## hexagonal Ga(IO₃)₃ (gallium iodate) [P6₃], Li interstitial (Liᵢ)
r2SCAN with HSE06 band edges results
remark: further charges may be stable
E(+/0) - E_VBM: 3.54 eV
E_CBM - E(+/0): 1.37 eV